Computed values

chromium arsenide (CrAs) (P63/mmc, No. 194), (10-11) face, terminated by Cr over As and, on the other side, terminated by As over Cr | DFT (r2SCAN) | surface energy averaged over both terminations 1.46 J/m2 | mean direction-averaged surface stress (tensile positive) 0.4 N/m
Cs6PbSe4 (P63mc) | hybrid DFT (HSE06) | calculated direct band gap 2.41 eV | calculated electronic band gap E_g with SOC included 2.26 eV
cubic In2O3, magnesium-hafnium pair (Mg_{In}–Hf_{In}) | hybrid DFT (HSE06) | ε(0/+) − E_v 0.41 eV | donor ionization energy (0/+) 2.20 eV
strontium silver gold antimonide (Sr2AgAu4Sb3) (P-4m2, No. 115) | r2SCAN+rVV10 | V_zz at the Sr nucleus 1.64 ×10²¹ V/m² | EFG asymmetry (Sr) 0.66 | Sr quadrupolar coupling magnitude 12.1 MHz | highest-frequency Sr NQR line 1.95 MHz | V_zz at the Ag nucleus 3.40 ×10²¹ V/m² | EFG asymmetry (Ag) 0.00
sodium yttrium neptunium sulfide (Na3Y3NpS8) (R-3m, No. 166) | DFT (r2SCAN) | E_form -2.08 eV atom⁻¹
FeSeS (P21/c, No. 14) | DFT (r2SCAN) | average phonon frequency of the Fe atoms 274 1/cm | average phonon frequency of the Se atoms 205 1/cm | average phonon frequency of the S atoms 326 1/cm
HgBeTe2 (I-42d), interstitial Hg, in the growth that favours it most | r2SCAN+rVV10 with HSE06 band edges (remark: further charges may be stable) | formation energy at the VBM for charge state +2 0.81 eV | formation energy at the VBM for charge state +1 1.84 eV | formation energy at the VBM for charge state 0 2.80 eV
TeSe2O6 (P21/c, No. 14), mobile holes (h⁺) | HSE06+SOC | maximum power factor per unit relaxation time (PF/τ) at 300 K 12 ×10¹⁰ W/(m K² s) | maximum power factor per unit relaxation time (PF/τ) at 600 K 28 ×10¹⁰ W/(m K² s) | maximum power factor per unit relaxation time (PF/τ) at 900 K 42 ×10¹⁰ W/(m K² s)
amorphous Ge51Ti49 oxide | r2SCAN+rVV10 (remark: a learned potential made the glass) | clamped-ion relative permittivity 3.79 | static dielectric constant 12.0
scandium molybdenum oxide (ScMoO4) (P-1, No. 2) | DFT (r2SCAN) | E_form -2.81 eV atom⁻¹
orthorhombic CaZrO3, nitrogen-for-oxygen substitution (N_{O}), site 8d at 0.2 0.56 0.7 | hybrid DFT (HSE06) | FWHM at 300 K of the luminescence from electron capture by a centre of charge 0 0.70 eV
rhombohedral Cu₄Zr₇S₁₆ (R3m, rhombohedral), Cu-site Sm, on the 3a site, fractional coordinates 0, 0, 0.29 | r2SCAN with HSE06 band edges (remark: further charges may be stable; 4f levels left out) | ε(+/2+) − E_v 1.06 eV | E_c − ε(+/2+) 0.03 eV | ε(0/+) − E_v 1.08 eV | donor ionization energy (0/+) 0.01 eV